DFT results

r²SCAN predicts that ordered W$_{0.75}$Mo$_{0.25}$Fe$_{2}$ (P3m1, No. 156) has a volume scaling exponent of the magnetic moment of 0.99 and a bulk modulus of elasticity of 219 GPa.

r²SCAN gives Al$_{4}$Co$_{2}$Mn (R$\bar{3}$m, No. 166) a volume scaling exponent of the magnetic moment of 0.83 and a bulk modulus of elasticity of 144 GPa.

r²SCAN predicts that Ti2TaIr (Ama2) has a volume scaling exponent of the magnetic moment of 1.62 and a bulk modulus of elasticity of 205 GPa.

r2SCAN+U gives RuMnCaSrO$_{6}$ (P2$_{1}$, No. 4) a volume scaling exponent of the magnetic moment of 0.82 and a bulk modulus of elasticity of 149 GPa.

r²SCAN gives Ba3InHf2O9 (P-3m1) a volume scaling exponent of the magnetic moment of 0.46 and a bulk modulus of elasticity of 144 GPa.

r²SCAN gives Li3Nb4O12 (P1) a volume scaling exponent of the magnetic moment of 0.17 and a bulk modulus of elasticity of 95.4 GPa.

r²SCAN gives IrMn$_{8}$Nb$_{3}$ (P3m1, No. 156) a volume scaling exponent of the magnetic moment of 1.81 and a bulk modulus of elasticity of 101 GPa.

r²SCAN gives Zn$_{3}$Fe$_{2}$Hf$_{3}$ (P$\bar{6}$2m, No. 189) a volume scaling exponent of the magnetic moment of 1.65 and a bulk modulus of elasticity of 117 GPa.

r²SCAN predicts that Fe$_{4}$WNb (P$\bar{3}$m1, No. 164) has a volume scaling exponent of the magnetic moment of 1.04 and a bulk modulus of elasticity of 199 GPa.

r²SCAN gives ordered La$_{3}$In$_{0.8}$Ga$_{0.2}$ (P4/mmm, No. 123) a volume scaling exponent of the magnetic moment of 13.3 and a bulk modulus of elasticity of 36.0 GPa.

r²SCAN predicts that Pd$_{4}$MnCa$_{2}$Ge$_{3}$ (P$\bar{4}$m2, No. 115) has a volume scaling exponent of the magnetic moment of 0.31 and a bulk modulus of elasticity of 95.5 GPa.

r²SCAN predicts that VNb$_{2}$ (I4/mmm, No. 139) has a volume scaling exponent of the magnetic moment of 4.23 and a bulk modulus of elasticity of 152 GPa.

r²SCAN predicts that AuMn$_{2}$S$_{4}$ (Fd$\bar{3}$m, No. 227) has a volume scaling exponent of the magnetic moment of 0.84 and a bulk modulus of elasticity of 86.3 GPa.

r²SCAN gives NbHfSr$_{2}$O$_{6}$ (P4/mmm, No. 123) a volume scaling exponent of the magnetic moment of 1.00 and a bulk modulus of elasticity of 180 GPa.

r²SCAN gives NbMnFeSn (F-43m) a volume scaling exponent of the magnetic moment of 1.31 and a bulk modulus of elasticity of 134 GPa.

r²SCAN gives ordered Zr$_{0.5}$Ti$_{0.5}$Au$_{3}$ (C2/m, No. 12) a volume scaling exponent of the magnetic moment of 3.28 and a bulk modulus of elasticity of 156 GPa.

r²SCAN gives CrFePt6 (P4/mmm) a volume scaling exponent of the magnetic moment of 0.50 and a bulk modulus of elasticity of 240 GPa.

r²SCAN predicts that Y$_{6}$C$_{3}$Se$_{2}$ (C2/m, No. 12) has a volume scaling exponent of the magnetic moment of 1.11 and a bulk modulus of elasticity of 85.8 GPa.

r²SCAN gives MnCa$_{2}$Ge$_{2}$ (C2/m, No. 12) a volume scaling exponent of the magnetic moment of 0.32 and a bulk modulus of elasticity of 54.4 GPa.

r²SCAN gives In$_{4}$CoCa (Pmma, No. 51) a volume scaling exponent of the magnetic moment of 11.2 and a bulk modulus of elasticity of 57.5 GPa.

r²SCAN predicts that Fe$_{5}$MoHf$_{2}$B$_{2}$ (P4/mbm, No. 127) has a volume scaling exponent of the magnetic moment of 13.3 and a bulk modulus of elasticity of 187 GPa.

r²SCAN predicts that PtGdP (P$\bar{6}$m2, No. 187) has a volume scaling exponent of the magnetic moment of 0.07 and a bulk modulus of elasticity of 128 GPa.

r²SCAN gives ZnNiCa$_{4}$ (C2/c, No. 15) a volume scaling exponent of the magnetic moment of 3.64 and a bulk modulus of elasticity of 25.2 GPa.

r²SCAN gives Zn$_{3}$CoY$_{2}$ (Cm, No. 8) a volume scaling exponent of the magnetic moment of 0.74 and a bulk modulus of elasticity of 69.9 GPa.